Computed values

Formula, Symmetry, System, Functional, Remark, Result
monoclinic ILa4O4Sb, C2/m, (001)-oriented surface, r2SCAN+D4, -, surface ionization potential 2.98 eV
hexagonal Al3As2Sb, P63mc, "(10-10)-oriented surface, 3.6 Å film", DFT (PBEsol), -, surface ionization potential 5.08 eV
monoclinic S3SiSr, C2/m, "(100)-oriented surface, Sr-terminated, with 2 S beneath, from the bulk band edges", hybrid DFT (HSE06), -, surface ionization potential 6.63 eV
monoclinic HgMg2Sb4Zn, Pc, (010)-oriented surface, DFT (r2SCAN), -, surface ionization potential 4.80 eV
lacunar spinel AlMo4S8, F-43m, "(100)-oriented surface, terminated by 4 S, with 2 Mo beneath, from the bulk band edges", hybrid DFT (HSE06), -, surface ionization potential 5.69 eV
cubic Ag7PS6, P213, "(110)-oriented surface, AgS2-terminated, with 2 Ag beneath, from the bulk band edges", hybrid DFT (HSE06), -, surface ionization potential 6.05 eV
orthorhombic BaF4Mg, Cmc21, "(010)-oriented surface, 21.9 Å film", hybrid DFT (HSE06), -, surface ionization potential 9.41 eV
2H-MoSe2, -, (0001)-oriented surface, r2SCAN+rVV10, -, surface ionization potential 5.36 eV
RbLuS2, R-3m, "(0001) surface, ending in half a plane of Rb over S, from the bulk band edges", r2SCAN+rVV10, "The ionisation energy lies outside the usual range, so it may be wrong", surface ionization potential 1.56 eV
hexagonal Ge2Sb2Te5, -, (0001)-oriented surface, r2SCAN+D4, -, surface ionization potential 5.13 eV
orthorhombic Pb3SnTe4, Pmn21, "(010)-oriented surface, terminated by 2 Te, with 2 Pb beneath, from the bulk band edges", r2SCAN+rVV10, -, surface ionization potential 4.50 eV
monoclinic B2Cu2S3Se, C2, "(20-1)-oriented surface, S-terminated, with B beneath, from the bulk band edges", hybrid DFT (HSE06), -, surface ionization potential 6.09 eV
monoclinic Cl5Pa, C2/c, "(001)-oriented surface, Cl-terminated, with Cl and PaCl beneath, from the bulk band edges", hybrid DFT (HSE06), -, surface ionization potential 9.31 eV
monoclinic C10H12Br4N2Pb, C2/m, "(010)-oriented surface, terminated by 2 H, with 2 C, C2H2, 2 C and N2H2Br2 beneath, from the bulk band edges", r2SCAN+rVV10, -, surface ionization potential 4.04 eV
monoclinic BiGaIn2S6, P21/m, "(10-1)-oriented surface, terminated by S (out of InS), with In (out of InS) and S beneath, from the bulk band edges", hybrid DFT (HSE06), -, surface ionization potential 6.77 eV
triclinic In4O12Sn3, P1, "(10-4)-oriented surface, terminated by 3 O, with O beneath, from the bulk band edges", DFT (r2SCAN), -, surface ionization potential 7.32 eV
Cs2InSbCl6, Fm-3m, (111) surface, DFT (r2SCAN), -, surface ionization potential 4.68 eV
Sr2CuTeO6, I4/m, (101) surface, DFT (r2SCAN), -, surface ionization potential 5.17 eV
orthorhombic As2Au2CaSr, Pnnm, (211)-oriented surface, r2SCAN+rVV10, -, surface ionization potential 3.57 eV
orthorhombic AsAuKRb, Ama2, "(110)-oriented surface, 4.9 Å film", DFT (PBEsol), -, surface ionization potential 2.40 eV
Cu2ZnSiSe3S, Cm, "(110) surface, ending in half a plane of Se over Cu, from the bulk band edges", hybrid DFT (HSE06), -, surface ionization potential 6.13 eV
S2Si, -, "isolated sheet, two layers, turned 180°, S over a deeper S", r2SCAN+D3(BJ), -, ionization potential 6.73 eV
cubic In3O8P2, I-43d, "(100)-oriented surface, terminated by a half-occupied layer of O, with P, 2 O, 3 In, 2 O, P, 4 O and P beneath, from the bulk band edges", hybrid DFT (HSE06), -, surface ionization potential 7.67 eV
monoclinic Ca2O8Zr3, C2/m, "(31-1)-oriented surface, O-terminated, with O and ZrO beneath, from the bulk band edges", hybrid DFT (HSE06), -, surface ionization potential 7.51 eV